Within r2SCAN, GdY7O12 in I2_12_12_1 is found to have a unit cell volume of 1202 Å³, a number of formula units Z of 4 and a volume per atom of 15.03 Å³. TaNb3C4 in C2/m was studied in PBEsol, where its unit cell volume equals 175.9 Å³, its number of formula units Z equals 2 and its volume per atom equals 11.00 Å³. Re2S4Cl5 in P1 was studied in rev-vdW-DF2, where its volume of the unit cell (11 atoms) equals 281.8 Å³. Within vdW-DF2, Ti2PSn in P6_3/mmc is found to have a volume of the conventional unit cell (Z = 2) of 156.5 Å³. CaSb in P6_3/mmc was studied in r2SCAN, where its unit cell volume (4 atoms) equals 130.5 Å³ and its volume per atom equals 32.62 Å³. Within HSE06, La2AsTe in Cmme is found to have a unit cell volume (32 atoms) of 1011 Å³. Within r2SCAN, ScSbSe in P4/nmm is found to have a unit cell volume of 146.2 Å³, a number of atoms in the cell of 6 and a volume per atom of 24.36 Å³. Within PBE, NbRe in Cmmm is found to have a unit-cell volume (4 atoms) of 64.99 Å³. LuScNb2Si2 in P4mm was studied in PBEsol, where its cell volume (6 atoms) equals 111.9 Å³. Within PET-OMat-S (machine-learned potential), Pt2CoPdNi4Si4 in Amm2 is found to have a cell volume V of 299.7 Å³, a number of atoms in the cell of 24 and a volume per atom of 12.49 Å³. MgPd2Zn3 in P6/mmm was studied in r2SCAN+SOC, where its cell volume equals 95.80 Å³ and its number of formula units Z equals 1. Within PBEsol, CsCl-type ScRu is found to have a cell volume V of 31.77 Å³ and a number of atoms in the cell of 2. ScBi2FeO6 in R3 was studied in PBE, where its volume of the conventional unit cell (hexagonal axes, Z = 3) equals 409.7 Å³. Within Stillinger-Weber (force field), 15R-ZnS in R3m is found to have a cell volume V (hexagonal axes) of 592.2 Å³ and a number of formula units Z of 15. KNb4O5F in P4/mmm was studied in r2SCAN, where its volume of the conventional unit cell equals 145.1 Å³, its number of atoms in the cell equals 11 and its volume per atom equals 13.19 Å³. Within LDA, anhydrite (CaSO4) is found to have a unit cell volume (24 atoms) of 292.7 Å³. Within r2SCAN, ScFeCo5P4 in Amm2 is found to have a volume of the conventional unit cell of 248.2 Å³, a number of formula units Z of 2 and a volume per atom of 11.28 Å³. Within LDA, SnGe3Te4 in Pmmm is found to have a volume of the unit cell (8 atoms) of 215.6 Å³. Within MACE-MPA-0 (machine-learned potential), LaAuCu4 in F-43m is found to have a unit cell volume of 390.3 Å³, a number of formula units Z of 4 and a volume per atom of 16.26 Å³. Within PBEsol, KRhS2 in C2/m is found to have a volume of the conventional unit cell of 157.8 Å³, a number of atoms in the cell of 8 and a volume per atom of 19.73 Å³. Within HSE06, W2IrNi in Pmm2 is found to have a conventional cell volume of 55.85 Å³ and a number of formula units Z of 1. MgO was studied in r2SCAN, where its unit cell volume (8 atoms) equals 73.84 Å³. NbTiMoCo in P4mm was studied in PET-OMat-S (machine-learned potential), where its cell volume V (Z = 1) equals 60.70 Å³. Within r2SCAN+D3(BJ)-ATM, C2Cl4N3P in Cmcm is found to have a unit-cell volume (Z = 4) of 780.3 Å³. Hf2Se3 in Cc was studied in r2SCAN+rVV10, where its cell volume equals 888.8 Å³ and its number of formula units Z equals 8. Within PET-OMAD-S (machine-learned potential), BiGaS3 in R3c is found to have a cell volume V (hexagonal axes, Z = 6) of 655.8 Å³. AgAsO2 in C2/m was studied in AM05, where its unit-cell volume equals 245.0 Å³, its number of formula units Z equals 4 and its volume per atom equals 15.32 Å³. C2HgN2S2 in C2/m was studied in HSE06+D3, where its unit cell volume equals 289.3 Å³ and its number of atoms in the cell equals 14. Within r2SCAN, Mn2Ge in P63/mmc is found to have a unit cell volume of 86.58 Å³ and a number of formula units Z of 2. Within r2SCAN+D3(BJ), Bi2OSe2 in C2/m is found to have a conventional cell volume (Z = 4) of 506.1 Å³ and a volume per atom of 25.31 Å³. LaAgZnAl2 in Imm2 was studied in PET-MAD-S 1.6 (machine-learned potential), where its conventional cell volume equals 203.5 Å³ and its number of formula units Z equals 2. Within PBEsol, L12 PdCu3 is found to have a conventional cell volume of 48.82 Å³ and a number of atoms in the cell of 4.